Computed values

crystal & symmetry & functional & remark & result \\
\hline
K4SO4Te & Pmc2_1, orthorhombic & HSE & - & volume of the conventional unit cell 466.6 Å³; number of formula units Z 2; volume per atom 23.33 Å³ \\
delafossite FeCuO2 & - & r2SCANh & - & volume of the conventional unit cell (hexagonal axes) 135.6 Å³; number of atoms in the cell 12; volume per atom 11.30 Å³ \\
Ru4GeSi3 & R3, rhombohedral & revPBE & - & volume of the conventional unit cell (hexagonal axes) 332.5 Å³; number of atoms in the cell 24 \\
Ag2AuVSe4 & P-42m & HSE & doubtful: two programs disagree under PBEsol & volume of the conventional unit cell 236.2 Å³; number of formula units Z 1 \\
zirconium germanide (ZrGe) & Fm-3m, cubic & DFT-LDA & - & volume of the conventional unit cell (8 atoms) 154.3 Å³; volume per atom 19.28 Å³ \\
InLi2BS4 & Ama2, orthorhombic & GGA-PBEsol & - & volume of the conventional unit cell (32 atoms) 591.3 Å³ \\
intermetallic HfPd3Au2 & Cmmm, orthorhombic & GGA-PBEsol & - & volume of the conventional unit cell (Z = 2) 192.2 Å³ \\
sodium gallium iodide (NaGaI2) & Cmcm, orthorhombic & r2SCAN+rVV10 & - & volume of the conventional unit cell 520.0 Å³; number of formula units Z 4 \\